Q: What does r2SCAN give for MgNiIn2 (Cmcm)?
A: The imaginary dielectric function ε_2 (interband only) at 0.5 eV is 65, the imaginary dielectric function ε_2 (interband only) at 0.75 eV is 45, the imaginary dielectric function ε_2 (interband only) at 1 eV is 32, the imaginary dielectric function ε_2 (interband only) at 1.25 eV is 19, the imaginary dielectric function ε_2 (interband only) at 1.5 eV is 17 and the imaginary dielectric function ε_2 (interband only) at 2 eV is 23.

Task: estimate the r2SCAN result for Nd5Si3C (P63/mcm).
Answer: imaginary dielectric function ε_2 (interband only) at 0.5 eV 30, imaginary dielectric function ε_2 (interband only) at 0.75 eV 27, imaginary dielectric function ε_2 (interband only) at 1 eV 26, imaginary dielectric function ε_2 (interband only) at 1.25 eV 17, imaginary dielectric function ε_2 (interband only) at 1.5 eV 16 and imaginary dielectric function ε_2 (interband only) at 2 eV 15

Q: What does r2SCAN give for TaW4Mo5 (P4/mmm)?
A: The imaginary dielectric function ε_2 (interband only) at 0.5 eV is 37, the imaginary dielectric function ε_2 (interband only) at 0.75 eV is 30, the imaginary dielectric function ε_2 (interband only) at 1 eV is 34, the imaginary dielectric function ε_2 (interband only) at 1.25 eV is 34, the imaginary dielectric function ε_2 (interband only) at 1.5 eV is 32 and the imaginary dielectric function ε_2 (interband only) at 2 eV is 24.

Q: What does r2SCAN give for V6CrGe (Amm2)?
A: The imaginary dielectric function ε_2 (interband only) at 0.5 eV is 68, the imaginary dielectric function ε_2 (interband only) at 0.75 eV is 59, the imaginary dielectric function ε_2 (interband only) at 1 eV is 57, the imaginary dielectric function ε_2 (interband only) at 1.25 eV is 46, the imaginary dielectric function ε_2 (interband only) at 1.5 eV is 36 and the imaginary dielectric function ε_2 (interband only) at 2 eV is 26.

Q: What does r2SCAN give for Sm2Mo2C3 (C2/m)?
A: The imaginary dielectric function ε_2 (interband only) at 0.5 eV is 38, the imaginary dielectric function ε_2 (interband only) at 0.75 eV is 36, the imaginary dielectric function ε_2 (interband only) at 1 eV is 24, the imaginary dielectric function ε_2 (interband only) at 1.25 eV is 17, the imaginary dielectric function ε_2 (interband only) at 1.5 eV is 16 and the imaginary dielectric function ε_2 (interband only) at 2 eV is 13.

Task: estimate the r2SCAN result for Hf4Rh2In5 (P2/m).
Answer: imaginary dielectric function ε_2 (interband only) at 3 eV 16 and imaginary dielectric function ε_2 (interband only) at 5 eV 12

Task: estimate the r2SCAN result for La5Pt3 (P63/mcm).
Answer: imaginary dielectric function ε_2 (interband only) at 3 eV 7.4 and imaginary dielectric function ε_2 (interband only) at 5 eV 8.6

Q: What does r2SCAN give for BaPt2In (R-3m)?
A: The imaginary dielectric function ε_2 (interband only) at 0.5 eV is 53, the imaginary dielectric function ε_2 (interband only) at 0.75 eV is 33, the imaginary dielectric function ε_2 (interband only) at 1 eV is 26, the imaginary dielectric function ε_2 (interband only) at 1.25 eV is 15, the imaginary dielectric function ε_2 (interband only) at 1.5 eV is 12 and the imaginary dielectric function ε_2 (interband only) at 2 eV is 9.0.

Q: What does r²SCAN+rVV10 give for Cu2GeTe2 (C2/c)?
A: The imaginary dielectric function ε_2 (interband only) at 0.5 eV is 0.10, the imaginary dielectric function ε_2 (interband only) at 0.75 eV is 10, the imaginary dielectric function ε_2 (interband only) at 1 eV is 22, the imaginary dielectric function ε_2 (interband only) at 1.25 eV is 28, the imaginary dielectric function ε_2 (interband only) at 1.5 eV is 28 and the imaginary dielectric function ε_2 (interband only) at 2 eV is 18.

Q: What does r2SCAN give for YPt5Al2 (I4/mmm)?
A: The imaginary dielectric function ε_2 (interband only) at 0.5 eV is 25, the imaginary dielectric function ε_2 (interband only) at 0.75 eV is 25, the imaginary dielectric function ε_2 (interband only) at 1 eV is 22, the imaginary dielectric function ε_2 (interband only) at 1.25 eV is 28, the imaginary dielectric function ε_2 (interband only) at 1.5 eV is 25 and the imaginary dielectric function ε_2 (interband only) at 2 eV is 20.

Task: estimate the r2SCAN result for CsPt2B2 (C2/m).
Answer: imaginary dielectric function ε_2 (interband only) at 3 eV 4.4 and imaginary dielectric function ε_2 (interband only) at 5 eV 5.2

Task: estimate the r2SCAN result for MgPdPtAu (Pmmm).
Answer: imaginary dielectric function ε_2 (interband only) at 3 eV 11 and imaginary dielectric function ε_2 (interband only) at 5 eV 5.5

Q: What does r²SCAN+rVV10 give for Y4Bi2PSe (P2/m)?
A: The imaginary dielectric function ε_2 (interband only) at 3 eV is 13 and the imaginary dielectric function ε_2 (interband only) at 5 eV is 8.8.

Task: estimate the r2SCAN result for Pd8Zn3P2 (Cmmm).
Answer: imaginary dielectric function ε_2 (interband only) at 0.5 eV 49, imaginary dielectric function ε_2 (interband only) at 0.75 eV 46, imaginary dielectric function ε_2 (interband only) at 1 eV 46, imaginary dielectric function ε_2 (interband only) at 1.25 eV 35, imaginary dielectric function ε_2 (interband only) at 1.5 eV 28 and imaginary dielectric function ε_2 (interband only) at 2 eV 18